Simulation summary

crystal; system; method; remark; most positive stable charge state [e]; most negative stable charge state [e]
gallium nitride; Cd_Ga-Mg_Ga pair; hybrid DFT (HSE06); shallow levels aren't counted; 0; -2